First-principles data

P4₂/mnm TiO₂(100)/Pnma Ca₂Si(100) stack by r2SCAN+rVV10 -> work of separation 1.26 J/m², shortest distance across 2.26 Å, interface dipole 2.86 eV
P4/nmm Ba₂OTe(001)/I4̄2d CuBSe₂(110) stack by r2SCAN+rVV10 -> work of separation 0.329 J/m², shortest distance across 3.31 Å, interface dipole -0.595 eV
Fm-3m Cs2TeBr6(111) on Fd-3m Ge(111) by r2SCAN+rVV10 -> work of separation 0.78 J/m², shortest distance across 2.39 Å, interface dipole -0.16 eV
R3̄m NaLuS₂(101̄4)/I4̄2d CuAlS₂(110) stack by r2SCAN+rVV10 -> work of separation 0.762 J/m², shortest distance across 2.32 Å, interface dipole -1.82 eV
P6̄2m TaN(101̄1)/Cmc2₁ Ca₃Ti₂O₇(100) stack by r2SCAN+rVV10 (remark: this method failed a lab check: work of separation) -> work of separation 1.70 J/m²
Cr(110) on Sr-ended SrHfO3(010) (orthorhombic perovskite structure) by r2SCAN+rVV10 (remark: this method failed a lab check: a work of adhesion's change between two substrates) -> work of separation 1.12 J/m², work of adhesion (at most twice the metal's surface energy) 1.12 J/m², contact angle 130 degrees
Fd3̄m TiW(100) [bcc (100)]/Fm3̄m SrO(100) stack by r2SCAN+rVV10 (remark: this method failed a lab check: work of separation) -> work of separation 1.26 J/m²
R-3m Al4C3(0001) on Pn-3m Cu2O(111) by r2SCAN+rVV10 -> work of separation 1.67 J/m², shortest distance across 1.84 Å, interface dipole -0.900 eV